{"compound": "Sc5Co4Pt", "space_group": "P4/mmm", "method": "r2SCAN", "volume of the unit cell [Å³]": 159.8, "number of atoms in the cell": 10}
{"compound": "Si5Sn", "space_group": "I-4m2", "method": "PBEsol", "volume of the unit cell (12 atoms) [Å³]": 265.2, "volume per atom [Å³]": 22.10}
{"compound": "cubic ZrCu2Hg", "space_group": "Fm-3m", "method": "r²SCAN+SOC", "volume of the unit cell [Å³]": 254.3, "number of formula units Z": 4}
{"compound": "trigonal Hg2Zn2S3Se", "space_group": "P3m1", "method": "SevenNet-0 (machine-learned potential)", "volume of the unit cell [Å³]": 194.5, "number of formula units Z": 1, "volume per atom [Å³]": 24.31}
{"compound": "Ga5BAs6", "space_group": "Cm", "method": "GFN1-xTB (tight binding)", "volume of the unit cell [Å³]": 525.3, "number of formula units Z": 2, "volume per atom [Å³]": 21.89}
{"compound": "rock-salt SnSb", "space_group": "Fm-3m", "method": "vdW-DF2", "volume of the unit cell [Å³]": 270.2, "number of atoms in the cell": 8}
{"compound": "orthorhombic TiCuAl", "space_group": "Imma", "method": "r2SCAN", "volume of the unit cell [Å³]": 173.7, "number of formula units Z": 4}
{"compound": "RbVBr3", "space_group": "P63/mmc", "method": "r²SCAN+U+rVV10", "volume of the unit cell (Z = 2) [Å³]": 295.7}
{"compound": "orthorhombic GaAlAsBi", "space_group": "Pmc2_1", "method": "PET-OMAD-S (machine-learned potential)", "volume of the unit cell (Z = 2) [Å³]": 216.0}
{"compound": "tetragonal SrCaPb2O6", "space_group": "P4/mmm", "method": "MACE-MPA-0 (machine-learned potential)", "volume of the unit cell [Å³]": 154.9, "number of formula units Z": 1}
{"compound": "rhombohedral Pt11HfS24", "space_group": "R-3", "method": "rev-vdW-DF2", "volume of the unit cell (hexagonal axes) [Å³]": 2055, "number of atoms in the cell": 108}
{"compound": "trigonal GaIn2PAs2", "space_group": "P3m1", "method": "PET-OMAD-S (machine-learned potential)", "volume of the unit cell [Å³]": 152.7, "number of formula units Z": 1}